Calculated properties

crystal	symmetry	functional	result
Yb$_{5}$Ni$_{4}$Ge$_{10}$	P4/mbm	DFT (r2SCAN)	ΔE$_{hull}$ 23 meV atom⁻¹; atomization energy per atom 4.17 eV per atom; total density of states (TDOS) at E$_{F}$ 0.74 per eV per atom; γ$_{bare}$ 33.2 mJ/(mol K²); density 9.01 g/cm^3; ΔH$_{f}$ (incl. SOC) -0.635 eV per atom
YHf2N3	P-3m1	DFT (r2SCAN)	ΔE$_{hull}$ 16 meV atom⁻¹; atomization energy per atom 7.14 eV per atom; total density of states (TDOS) at E$_{F}$ 0.25 per eV per atom; γ$_{bare}$ 3.48 mJ/(mol K²); density 10.87 g/cm^3; ΔH$_{f}$ (incl. SOC) -1.938 eV per atom
NiTeF$_{2}$	P2/c	r²SCAN+rVV10	ΔE$_{hull}$ 169 meV atom⁻¹; atomization energy per atom 3.83 eV per atom; total density of states (TDOS) at E$_{F}$ 0.15 per eV per atom; γ$_{bare}$ 1.40 mJ/(mol K²); density 5.29 g/cm^3; ΔH$_{f}$ (incl. SOC) -1.540 eV per atom
Na$_{2}$Rh$_{3}$O$_{6}$	C2/m	DFT (r2SCAN)	ΔE$_{hull}$ 22 meV atom⁻¹; atomization energy per atom 4.47 eV per atom; total density of states (TDOS) at E$_{F}$ 0.32 per eV per atom; γ$_{bare}$ 8.2 mJ/(mol K²); density 5.82 g/cm^3
MgRhPtIn	F-43m	DFT (r2SCAN)	ΔE$_{hull}$ 38 meV atom⁻¹; atomization energy per atom 4.48 eV per atom; total density of states (TDOS) at E$_{F}$ 0.62 per eV per atom; γ$_{bare}$ 5.84 mJ/(mol K²); density 11.32 g/cm^3; ΔH$_{f}$ (incl. SOC) -0.656 eV per atom
La$_{2}$ZnTe	Cmcm	r²SCAN+rVV10	ΔE$_{hull}$ 68 meV atom⁻¹; atomization energy per atom 4.17 eV per atom; total density of states (TDOS) at E$_{F}$ 0.65 per eV per atom; γ$_{bare}$ 6.16 mJ/(mol K²); density 6.28 g/cm^3; ΔH$_{f}$ (incl. SOC) -1.011 eV per atom
Mg$_{2}$GaSn$_{2}$	Cmc2$_{1}$	DFT (r2SCAN)	ΔE$_{hull}$ 167 meV atom⁻¹; atomization energy per atom 2.55 eV per atom; total density of states (TDOS) at E$_{F}$ 0.33 per eV per atom; γ$_{bare}$ 3.90 mJ/(mol K²); density 5.15 g/cm^3; ΔH$_{f}$ (incl. SOC) 0.004 eV per atom
MnCo$_{2}$Pt$_{8}$	C2/m	DFT (r2SCAN)	ΔE$_{hull}$ 41 meV atom⁻¹; atomization energy per atom 5.52 eV per atom; total density of states (TDOS) at E$_{F}$ 0.70 per eV per atom; γ$_{bare}$ 18.3 mJ/(mol K²); density 17.91 g/cm^3; ΔH$_{f}$ (incl. SOC) -0.216 eV per atom